AlIn3Ga4As8 in #160 was studied in MACE-MPA-0 (machine-learned potential), where its unit cell volume (hexagonal axes) equals 1246 Å³ and its number of atoms in the cell equals 48. LiNi6Si4 in #187 was studied in r2SCAN meta-GGA, where its unit cell volume (11 atoms) equals 130.6 Å³. Within r2SCAN meta-GGA, Ga2Sn2S5 in #33 is found to have a unit cell volume (36 atoms) of 871.9 Å³. Within PET-OMat-S (machine-learned potential), YMn2SnSi in #107 is found to have a unit cell volume of 180.8 Å³ and a number of atoms in the cell of 10. MnB2O4 in #82 was studied in HSE06 hybrid DFT, where its unit cell volume (Z = 2) equals 121.5 Å³. Within r2SCAN meta-GGA, Zr2TiO6 in #150 is found to have a unit cell volume (Z = 3) of 318.3 Å³. Within r2SCAN meta-GGA, Zr2TaFe in P4mm is found to have a unit cell volume of 74.48 Å³, a number of formula units Z of 1 and a volume per atom of 18.62 Å³. LaFeGe in #129 was studied in r2SCAN+rVV10, where its unit cell volume (Z = 2) equals 121.5 Å³. Within MACE-MPA-0 (machine-learned potential), ScGaAl2O6 in Cm is found to have a unit cell volume (20 atoms) of 219.8 Å³. Cs4La6OsBr13 in #2 was studied in r2SCAN+rVV10, where its unit cell volume (Z = 1) equals 923.3 Å³ and its volume per atom equals 38.47 Å³. Within MACE-MPA-0 (machine-learned potential), NiCu2Be in P4/mmm is found to have a unit cell volume of 42.68 Å³, a number of atoms in the cell of 4 and a volume per atom of 10.67 Å³. Within r2SCAN meta-GGA, WB2O6 in #15 is found to have a unit cell volume (36 atoms) of 445.3 Å³. CuHgBe2InTe5 in P1 was studied in r2SCAN meta-GGA, where its unit cell volume (Z = 1) equals 278.1 Å³. Within TPSSh, Na2InGaTe4 in #121 is found to have a unit cell volume of 587.7 Å³, a number of formula units Z of 2 and a volume per atom of 36.73 Å³. Within r2SCAN meta-GGA, ZnInHfN3 in #36 is found to have a unit cell volume of 948.2 Å³ and a number of atoms in the cell of 72. Y2Sc2InN5 in #71 was studied in DFT (PBEsol), where its unit cell volume equals 255.1 Å³, its number of atoms in the cell equals 20 and its volume per atom equals 12.75 Å³. Ta2V4FeIr in #6 was studied in MACE-MPA-0 (machine-learned potential), where its unit cell volume equals 115.0 Å³, its number of atoms in the cell equals 8 and its volume per atom equals 14.37 Å³. Cu7In in #225 was studied in PET-MAD-S 1.6 (machine-learned potential), where its unit cell volume equals 406.2 Å³, its number of atoms in the cell equals 32 and its volume per atom equals 12.69 Å³. LaPdAl6 in #123 was studied in r2SCAN meta-GGA, where its unit cell volume equals 156.0 Å³ and its number of atoms in the cell equals 8. Within PET-OMat-S (machine-learned potential), CsNa2AsSe4 in #121 is found to have a unit cell volume (Z = 2) of 536.3 Å³. Within r2SCAN+rVV10, Nb3S2Te4 in P3m1 is found to have a unit cell volume of 225.9 Å³ and a number of formula units Z of 1. NbVN2 in #51 was studied in DFT (PBE), where its unit cell volume equals 78.05 Å³ and its number of atoms in the cell equals 8. Ba4SrIn2 in #166 was studied in r2SCAN meta-GGA, where its unit cell volume (hexagonal axes) equals 948.4 Å³ and its number of formula units Z equals 3. Mo3Ru in Pm-3n was studied in DFT (PBEsol), where its unit cell volume (Z = 2) equals 119.7 Å³.